With r2SCAN+rVV10 shifted to the HSE06 gap, we obtain for PaBi₃Tl₃Se₈ [No. 166] a refractive index at 589 nm (across c) of 3.86 and a refractive index at 589 nm (along c) of 3.90.
With r2SCAN+rVV10 shifted to the HSE06 gap, we obtain for YTlCs₂Br₆ [No. 14] a refractive index at 589 nm (at 11° from a) of 1.86, a refractive index at 589 nm (at 44° from c) of 1.87 and a refractive index at 589 nm (along b) of 1.88.
With r2SCAN+rVV10 shifted to the HSE06 gap, we obtain for Ag₂TmHoTe₄ [No. 35] a refractive index at 589 nm (along a) of 3.76, a refractive index at 589 nm (along b) of 3.76 and a refractive index at 589 nm (along c) of 3.70.
Calculations on RbBa₂N₁₅ [No. 13] with r2SCAN shifted to the HSE06 gap yield a refractive index at 589 nm (at 14° from a) of 1.78, a refractive index at 589 nm (along b) of 1.98 and a refractive index at 589 nm (at 22° from c) of 1.99.
Calculations on CrP2O7 [P21/c] with r2SCAN+U shifted to the HSE06 gap yield a refractive index at 589 nm (perpendicular to the ab plane) of 2.00, a refractive index at 589 nm (along b) of 2.21 and a refractive index at 589 nm (along a) of 2.23.
Calculations on MgHgS₂O₈ [No. 12] with r2SCAN shifted to the HSE06 gap yield a refractive index at 589 nm (along b) of 1.64, a refractive index at 589 nm (at 9° from c) of 1.67 and a refractive index at 589 nm (nearly perpendicular to the bc plane) of 1.74.
Calculations on BaFe4Sb2O12 [I4/m] with r2SCAN+U shifted to the HSE06 gap yield a refractive index at 589 nm (across c) of 2.08 and a refractive index at 589 nm (along c) of 2.17.
With r2SCAN shifted to the HSE06 gap, we obtain for Rh₂CeO₅ [No. 62] a refractive index at 589 nm (along a) of 4.12, a refractive index at 589 nm (along b) of 4.44 and a refractive index at 589 nm (along c) of 3.93.
With r2SCAN shifted to the HSE06 gap, we obtain for SnRhCuS₄ [No. 74] a refractive index at 589 nm (along a) of 4.16, a refractive index at 589 nm (along b) of 4.20 and a refractive index at 589 nm (along c) of 4.01.
Calculations on NbLi₂Br₆ [No. 148] with r2SCAN+rVV10 shifted to the HSE06 gap yield a refractive index at 589 nm (across c) of 2.00 and a refractive index at 589 nm (along c) of 2.05.
With r2SCAN+U shifted to the HSE06 gap, we obtain for Co₂MnFe₃P₆O₂₄ [No. 146] a refractive index at 589 nm (across c) of 2.04 and a refractive index at 589 nm (along c) of 1.82.
Calculations on C8H5N4NaO4 [P-1] with r2SCAN+rVV10 shifted to the HSE06 gap yield a refractive index at 589 nm (at 34° from a) of 1.56, a refractive index at 589 nm (at 52° from b) of 1.96 and a refractive index at 589 nm (at 41° from b) of 2.69.